Simulation summary

BaGaGe (P-6m2) by r²SCAN => unit-cell volume (3 atoms) 83.10 Å³, volume per atom 27.70 Å³
Na2CeCl6 (R-3) by r2SCAN+rVV10 => unit-cell volume (hexagonal axes, Z = 3) 734.9 Å³, volume per atom 27.22 Å³
Rh2CuSn (P4/mmm) by PBEsol => unit-cell volume 57.84 Å³, number of atoms in the cell 4
La3NiGa5 (P-62m) by PET-OMat-S (machine-learned potential) => unit-cell volume 201.0 Å³, number of formula units Z 1